DFT results

HfFeGa5 (P4/mmm), ε_[100] = -3.6%, uniaxial by AM05 -> density of states within about 0.2 eV of the Fermi level 0.345 states/eV per atom